formula	space group	functional	result
LiCdPSe4	I-4	r2SCAN + SOC	VB spin splitting 0.00 meV; valence-band spin-splitting coefficient α 0.09 eV Å; CB spin splitting 0.00 meV; conduction-band spin-splitting coefficient α 0.06 eV Å
C14H15NO7	P2_1	r2SCAN + SOC	VB spin splitting 0.00 meV; CB spin splitting 0.00 meV
Sr5Zr3F22	P2_12_12	r2SCAN + SOC	VB spin splitting 0.00 meV; CB spin splitting 0.00 meV
KNaPb2F6	P2_1/c	r2SCAN + SOC	VB spin splitting 0.00 meV; valence-band spin-splitting coefficient α 0.00 eV Å; CB spin splitting 0.00 meV; conduction-band spin-splitting coefficient α 0.00 eV Å
Cs2WO4	C2/m	r2SCAN + SOC	VB spin splitting 0.00 meV; valence-band spin-splitting coefficient α 0.00 eV Å; CB spin splitting 0.00 meV; conduction-band spin-splitting coefficient α 0.00 eV Å
KNaZrSe3	C2/c	r2SCAN + SOC	VB spin splitting 0.00 meV; valence-band spin-splitting coefficient α 0.00 eV Å; CB spin splitting 0.00 meV; conduction-band spin-splitting coefficient α 0.00 eV Å
MgZrIrAl	F-43m	r2SCAN + SOC	VB spin splitting 0.00 meV; valence-band spin-splitting coefficient α 0.05 eV Å; CB spin splitting 0.00 meV; conduction-band spin-splitting coefficient α 0.09 eV Å
Ba2ZnSe3	Pnma	r2SCAN + SOC	VB spin splitting 0.00 meV; valence-band spin-splitting coefficient α 0.00 eV Å; CB spin splitting 0.00 meV; conduction-band spin-splitting coefficient α 0.00 eV Å